Simulation summary

## orthorhombic Ca3 Si1 [Pnma, orthorhombic]
r2SCAN results
E_f: -0.34 eV atom⁻¹

## monoclinic Ac2 Ce3 La1 N6 [C2/m, monoclinic]
r2SCAN results
E_f: -1.52 eV atom⁻¹

## tetragonal Ca1 Fe1 P1 [P4/nmm, tetragonal]
r2SCAN results
E_f: -0.78 eV atom⁻¹

## BaSeF [C2/m]
r²SCAN+rVV10 results
E_f: -2.95 eV atom⁻¹

## orthorhombic Sb1 Ti3 [Cmcm, orthorhombic]
MS-PBEl results
remark: doubtful: it includes the strain energy of another functional's geometry
E_f: -0.41 eV atom⁻¹

## orthorhombic Mg1 Ru1 Zn1 [Imma, orthorhombic]
optB86b-vdW results
E_f: -0.08 eV atom⁻¹

## La2AsO2 [P42/mnm], no spin
r2SCAN results
E_f: -2.94 eV atom⁻¹

## tetragonal Al4 As1 O3 [I4/mmm, tetragonal]
LDA results
E_f: -1.21 eV atom⁻¹